First-principles data

Crystal & Symmetry & Method & Remark & Result \\
\hline
AgAl5Ti2 & Amm2, #38 & r2SCAN meta-GGA & another spin order may be lower & net moment per formula unit 0.70 μB \\
Nb5Ba2O9 & P4/mmm, #123 & GGA-PBE & - & total magnetic moment 0.00 μB per formula unit \\